Q: What does r2SCAN give for TaRhZn (space group P6<sub>3</sub>/mmc, #194)?
A: The partial DOS of Ta 5d states at E<sub>F</sub> per eV and Ta atom is 1.05, the partial DOS of Rh 4d states at E<sub>F</sub> per eV and Rh atom is 0.53 and the partial DOS of Zn 3d states at E<sub>F</sub> per eV and Zn atom is 0.013.

Q: What does MACE-MPA-0 (machine-learned potential) give for Ba<sub>2</sub>PdCu (space group R3m, #160)?
A: The G<sub>H</sub> is 6.19 GPa, the Young's modulus E in the Hill approximation is 15.91 GPa, the stiffness matrix element C11 is 35.10 GPa, the stiffness matrix element C12 is 16.36 GPa, the stiffness matrix element C13 is 2.23 GPa and the stiffness matrix element C33 is 15.24 GPa.